Computed values

DD-RSH-CAM run on orthorhombic Mo3Sc2O12, interstitial Sc finished: (+2/+3) triple donor level above the valence band = 4.29 eV, (+2/+3) triple donor level below the conduction band = 3.10 eV
r²SCAN+rVV10 with HSE06 band edges run on δ-GeS2, H at an interstitial site, growth conditions giving the lowest defect formation energy finished: formation energy with the Fermi level at midgap = 1.24 eV